Calculated properties

Task: estimate the DFT (PBEsol) result for Al₃PSb₂ (P3m1).
Answer: lattice parameter a 4.187 Å, lattice parameter c 10.29 Å, density ρ 3.779 g cm⁻³, avg. NN distance rNN 2.512 Å, min. Sb–1NN distance 2.608 Å and d_max from Sb to its first coordination shell 2.657 Å

Task: estimate the DFT (PBEsol) result for Ge_Ti in alpha2-Ti₃Al (1 in 18).
Answer: lattice parameter a 5.707 Å, lattice parameter c 4.587 Å, avg. dopant–NN distance (12 neighbors) 2.826 Å and relative variation of the volume per atom -0.501 %

Q: What does r2SCAN meta-GGA give for Bi_As (site 5 of 7) in InGa₆As₇ (Cm) (1 in 21)?
A: The lattice parameter a is 7.054 Å, the b-axis length is 4.072 Å, the lattice parameter c is 23.44 Å, the avg. dopant–NN distance (4 neighbors) is 2.661 Å and the relative variation of the volume per atom is 1.696 %.

Task: estimate the r2SCAN meta-GGA result for Sn_In in InGaPSb (P3m1) (25% Sn).
Answer: lattice parameter a 4.259 Å, lattice parameter c 7.046 Å, avg. dopant–NN distance (4 neighbors) 2.715 Å and relative variation of the volume per atom 0.896 %